{"formula": "BaAl2O4", "sg": "P212121", "xc": "r²SCAN", "P_s [μC/cm2]": 0.0}
{"formula": "HgP2", "sg": "R3m", "xc": "r2SCAN+rVV10", "P_s [μC/cm2]": 1.6, "barrier height for polarisation switching, upper bound [meV/atom]": 3.4, "polar double-well depth (upper bound) [meV/atom]": 2.2, "energy of the nonpolar reference structure relative to the polar phase [meV/atom]": 2.2}